First-principles data

With DFT-PBEsol, we obtain for Cu$_4$Zn$_3$Al (space group I4/mmm) a K$_0$ of 137 GPa.

With DFT-HSE06, we obtain for Cd2Hg2ZnSe5 (space group Cm) an average bond length from Se to its 4 closest atoms of 2.630 angstrom.

Calculations on a S-on-O antisite in La$_3$CuO$_2$S$_3$ (space group Pnma) (site 4c at 0.23 0.25 0.99, in the growth that favours it most) with r2SCAN with HSE06 band edges yield a defect formation energy of the +2 charge state for E$_F$ at the valence band edge of 2.51 eV.

Calculations on Sr$_3$InAlSi$_2$ (space group Imm2) with DFT-r2SCAN yield a Si 3p orbital occupancy per atom of 3.7 and a band center ε_3p − E$_F$ of occupied Si states of -1.99 eV.

With DFT-r2SCAN, we obtain for GdCuOSe (space group P4/nmm) an EFG V$_{zz}$ (Se) of 1.76 ×10²¹ V/m² and a quadrupole asymmetry parameter for selenium of 0.00.

With r2SCAN+SOC, we obtain for Sr$_2$SnTe$_3$ (space group Immm) (remark: The undoped crystal's own electrons and holes change the coefficient by 10 μV/K or more up to 10¹⁸ per cm³ at 900 K, and the second set's often at heavier doping and lower temperature too. Those values hang on the gap, and on giving electrons and holes the same relaxation time. r2SCAN usually makes a gap too narrow. HSE06 gives these bands a gap of 1.56 eV) an undoped a-axis Seebeck coefficient at 900 K of -224 uV/K, an intrinsic Seebeck coefficient along the b axis at 900 K of -372 uV/K and a thermoelectric power of the undoped crystal parallel to the c axis at 900 K of 635 uV/K.

Calculations on Cs$_4$SrMg$_3$F$_{12}$ (space group R$\bar{3}$m) with r2SCAN shifted to the HSE06 gap yield a refractive index in the long-wavelength limit of 1.48, an electronic contribution to the dielectric constant of 2.18, a refractive index n (λ = 589 nm) of 1.49, a long-wavelength birefringence of 0.003, a birefringence at 589 nm of 0.003 and an Abbe number V$_d$ of 95.

Calculations on Ni$_3$Pa(BO$_3$)$_4$ (space group C2) with r2SCAN+U yield a density of states at the Fermi level with spin-orbit coupling of 0.10 per eV per atom.

Calculations on Mg5MnSe6 (space group C2/m) with DFT-r2SCAN yield an electron density-of-states effective mass of 0.62 m_0, an effective density of states in the conduction band at 300 K of 1.2e+19 cm^-3, a ΔE to next CB (same spin) of 0.37 eV, a hole effective mass m$_h$* of 1.5 m_0, a density of states effective mass of holes of 2.7 m_0 and a hole effective density of states (Nv) at 300 K of 1.1e+20 cm^-3.

With DFT-r2SCAN, we obtain for ZrZnIn (space group Amm2) a real permittivity ε′ at 633 nm of 4.1 and an imaginary part of the dielectric function at 633 nm of 16.

Calculations on La$_2$RuAlO$_6$ (space group R$\bar{3}$) with MACE-MPA-0 (machine-learned potential) yield an atomic volume of 12.0 A^3/atom.

When LiCaGaN2 (monoclinic) is measured, the density is 4.042 g/cm³ (173 K, calculated from X-ray cell). Calculations on LiCaGaN$_2$ (space group P2$_1$/c) with DFT-r2SCAN yield an energy above the convex hull of 0.0 meV per atom, an energy of cohesion of 4.08 eV atom⁻¹ and a D$_{calc}$ of 4.10 g/cm³.

Calculations on TlNbTeO$_6$ (space group Ima2) with DFT-r2SCAN yield an energy above the convex hull of 0.0 meV per atom, an energy of cohesion of 4.90 eV atom⁻¹, a D$_{calc}$ of 6.30 g/cm³ and a formation energy with SOC of -1.773 eV atom⁻¹.

Calculations on Cu3Rh3S8 (space group R-3m) with DFT-r2SCAN yield an unscreened intraband plasma energy of 1.68 eV, an unscreened plasma energy (minimum over polarisation directions) of 1.26 eV, a lowest plasmon energy of 21.09 eV, a total solar absorptance of an opaque surface of 58 %, a luminous transmittance T$_{lum}$ for a 10 nm thin film of 35 % and an energy width ΔE of the hyperbolic window of 0.00 eV.

Calculations on Ba$_4$Bi$_2$O (space group P2$_1$/m) with HSE06+SOC yield a σ/τ (undoped, best-conducting axis, 300 K) of 7.9e-06 ×10¹⁸ per Ω m s, a σ/τ (undoped, best-conducting axis, 600 K) of 0.0083 ×10¹⁸ per Ω m s, a σ/τ (undoped, best-conducting axis, 900 K) of 0.11 ×10¹⁸ per Ω m s, an undoped σ/τ along the second-best conducting axis at 300 K of 6.1e-06 ×10¹⁸ per Ω m s, an undoped σ/τ along the second-best conducting axis at 600 K of 0.0065 ×10¹⁸ per Ω m s and an undoped σ/τ along the second-best conducting axis at 900 K of 0.082 ×10¹⁸ per Ω m s.

Calculations on PtGe$_2$ (space group Fm$\bar{3}$m) (on the lattice of PtSn2) with MACE-MPA-0 (machine-learned potential) (remark: without LO-TO splitting) yield a highest optical phonon frequency at Γ of 92 cm-1.

Calculations on a (100) slab of MgAg$_2$Zn (space group Fm$\bar{3}$m) (terminated by half a layer of Ag, with MgZn beneath) with DFT-r2SCAN yield a surface energy per unit area of 1.18 J/m^2.

With r2SCAN with HSE06 band edges, we obtain for O on Te's site in Y2O2Te (space group I4/mmm) a trap level E$_t$ − E$_v$ (+2/0) of 0.26 eV and a trap depth E$_c$ − E$_t$ (+2/0) of 1.39 eV.

With DFT-r2SCAN, we obtain for PdGaSn (space group F$\bar{4}$3m) a computed E$_g$ (with SOC) of 0.00 eV.

Calculations on Fe$_3$PtP$_4$ (space group Pm) with DFT-r2SCAN yield an average Fe Bader charge of 0.41 e, an average Pt Bader charge of -0.32 e and an average P Bader charge of -0.23 e.

With r2SCAN+U, we obtain for AlVBO$_4$ (space group P4$_1$22) an atomic volume of 8.1 A^3/atom.

Calculations on MgRuGa (space group Cmcm) with DFT-r2SCAN (remark: metallic, and in good metals electrons carry most of the heat) yield an electronic thermal conductivity from the Wiedemann–Franz law at 300 K of 26 W/m·K, a Pugh ratio (K/G) of 1.31, a longitudinal acoustic velocity of 4.68 km s⁻¹, a shear wave velocity of 2.88 km s⁻¹, a Debye velocity of 3.18 km s⁻¹, a T$_D$ of 378 K and a κ$_L$,min of 0.93 W/m·K.

Calculations on In$_4$Al$_7$GeAs$_{10}$Sb$_2$ (space group P3m1) (middle pair) with PET-OMat-S (machine-learned potential) yield an energy of the pair relative to the two isolated defects of -0.005 eV.

Calculations on In3Ga12Al (space group P4/mmm) with DFT-r2SCAN yield an absorption cross section per unit volume of a small sphere in water from 400 to 700 nm of 2.9 μm²/μm³ and an absorption cross section per unit volume of a small sphere in water from 700 to 1350 nm of 0.86 μm²/μm³.